Simulation summary

Formula; Space group; Theory; Y 4d orbital occupancy per atom; Band center ε_4d − EF of occupied Y states [eV]; Rh 4d orbital occupancy per atom; Band center ε_4d − EF of occupied Rh states [eV]; Sb 5s orbital occupancy per atom; Band center ε_5s − EF of occupied Sb states [eV]
Y5Rh2Sb; I4/mcm; r²SCAN; 2.0; -1.98; 8.4; -2.51; 1.5; -9.89